Calculated properties

compound  space group  functional  cell volume [Å³]  number of formula units Z
As6 Cd2 Ge3 Mg1  C2  HSE12s  600.8  2